Crystal	Symmetry	Theory	Remark	Magnetic moment per formula unit [μB]
orthorhombic Ga5As3S3	Pmm2	r2SCANh	-	0.00
orthorhombic PtNi2	Cmmm	WC	another spin order may be lower	1.49
orthorhombic LiFeSnO4	Imma	r²SCAN	-	0.00
orthorhombic Fe2B3O7(OH)	Fmm2	r2SCAN+U	-	0.00
MgScN	R-3m	r²SCAN	the magnetic order is undecided	0.00
monoclinic Hf3VO8	C2/m	r²SCAN	another spin order may be lower	1.00
LaFeRuSi2	I-4m2	r²SCAN	-	0.00
triclinic LiZnI7	P1	r²SCAN	-	0.00